Within SevenNet-0 (machine-learned potential), monoclinic Li2NiS4V (space group C2/m) is found to have a unit cell volume of 244.8 Å³ and a number of atoms in the cell of 16.
monoclinic Cs2F4InK (space group Cm) was studied in HSE06, where its unit cell volume (Z = 2) equals 413.4 Å³ and its volume per atom equals 25.84 Å³.
Within r2SCAN, rhombohedral Mg2RhSr (space group R3m) is found to have a unit cell volume (hexagonal axes) of 311.5 Å³ and a number of formula units Z of 3.
Within r2SCAN, tetragonal Ga2Ni12SiTa (space group I4/mmm) is found to have a unit cell volume of 356.7 Å³ and a number of atoms in the cell of 32.
Within r2SCAN, orthorhombic NbRh (space group Pmma) is found to have a unit cell volume (12 atoms) of 187.9 Å³.
trigonal As2GaIn2N (space group P3m1) was studied in PBEsol, where its unit cell volume (Z = 1) equals 136.2 Å³.
Within MACE-MPA-0 (machine-learned potential), orthorhombic AuTa (space group Cmme) is found to have a unit cell volume (8 atoms) of 143.9 Å³.
Within MACE-MPA-0 (machine-learned potential), trigonal AlBiInP (space group P3m1) is found to have a unit cell volume (4 atoms) of 113.3 Å³.
Within r2SCAN, rhombohedral Hf3S8Ti (space group R-3m) is found to have a unit cell volume (hexagonal axes) of 797.9 Å³ and a number of formula units Z of 3.
rhombohedral AcSe2Tl (space group R-3m) was studied in r2SCAN+rVV10, where its unit cell volume (hexagonal axes, 12 atoms) equals 405.7 Å³ and its volume per atom equals 33.81 Å³.
orthorhombic AgCuInRu (space group Pmmm) was studied in AM05, where its unit cell volume (Z = 1) equals 60.92 Å³.
Within rev-vdW-DF2, tetragonal Fe3SSe2 (space group P4/nmm) is found to have a unit cell volume (12 atoms) of 208.0 Å³ and a volume per atom of 17.34 Å³.
Within SCAN, scheelite-type calcium selenate is found to have a unit cell volume (Z = 4) of 295.7 Å³ and a volume per atom of 12.32 Å³.
Within HSE06, orthorhombic Pd2Ta (space group Immm) is found to have a unit cell volume of 93.08 Å³, a number of atoms in the cell of 6 and a volume per atom of 15.51 Å³.
monoclinic LaMg2O6Ta (space group P2_1/c) was studied in r2SCAN, where its unit cell volume (Z = 2) equals 247.2 Å³ and its volume per atom equals 12.36 Å³.
Within r2SCAN+rVV10, triclinic C4H6Ag2F6O7S2 (space group P-1) is found to have a unit cell volume (54 atoms) of 599.9 Å³.
TiTaW2Mo4 (space group R-3m) was studied in EAM (force field), where its unit cell volume (hexagonal axes) equals 389.8 Å³, its number of formula units Z equals 3 and its volume per atom equals 16.24 Å³.
orthorhombic Al2HfN2V (space group Amm2) was studied in r2SCAN, where its unit cell volume equals 146.7 Å³, its number of atoms in the cell equals 12 and its volume per atom equals 12.22 Å³.
Within AM05, cubic O7Sn2Ta2 (space group Fd-3m) is found to have a unit cell volume (88 atoms) of 1197 Å³.
orthorhombic Al4Cu2MoNb (space group C222) was studied in PBEsol (remark: doubtful: it relaxed to a cell whose proportions differ from the given one's by over 8%), where its unit cell volume equals 692.8 Å³ and its number of atoms in the cell equals 48.
Ti2FeCoSi (space group R3m) was studied in r2SCAN, where its unit cell volume (hexagonal axes) equals 378.6 Å³, its number of atoms in the cell equals 30 and its volume per atom equals 12.62 Å³.
tetragonal CuInNiPd (space group I-4m2) was studied in TPSS, where its unit cell volume (8 atoms) equals 113.4 Å³.
Within r2SCAN, triclinic Cu16Ga15RuS8Se24 (space group P1) is found to have a unit cell volume of 1338 Å³ and a number of atoms in the cell of 64.
Cs2LiSbIBr5 (space group Cm) was studied in PBE, where its unit cell volume equals 805.7 Å³, its number of atoms in the cell equals 20 and its volume per atom equals 40.29 Å³.
Within PBE+D3(BJ), Hf3S4Se2 (space group C2/m) is found to have a unit cell volume (18 atoms) of 406.5 Å³.
trigonal NbS3SeW (space group P3m1) was studied in GFN1-xTB (tight binding), where its unit cell volume (6 atoms) equals 102.2 Å³.
Within r2SCAN, In2GaSb3 (space group I-4m2) is found to have a unit cell volume (12 atoms) of 397.0 Å³.
Within vdW-DF-cx, rhombohedral AuInSe2 (space group R3m) is found to have a unit cell volume (hexagonal axes) of 276.7 Å³ and a number of atoms in the cell of 12.
Within r2SCAN, chalcopyrite zinc silicon phosphide (space group I-42d) is found to have a unit cell volume (16 atoms) of 302.6 Å³.
Within r2SCAN, orthorhombic Nb12Pt3Rh (space group Pmmm) is found to have a unit cell volume of 275.7 Å³, a number of atoms in the cell of 16 and a volume per atom of 17.23 Å³.
tetragonal GaIn4La3 (space group I4/mcm) was studied in optB88-vdW, where its unit cell volume equals 928.9 Å³ and its number of formula units Z equals 4.
Within PET-MAD-S 1.6 (machine-learned potential), rhombohedral Cl2FrK (space group R-3m) is found to have a unit cell volume (hexagonal axes) of 459.4 Å³ and a number of atoms in the cell of 12.